When CaCuP4O12 in #15 (at 300 kelvin) is calculated with DFT-r2SCAN, the heat capacity at constant volume (Cv) is 2.09 MJ/(m³ K).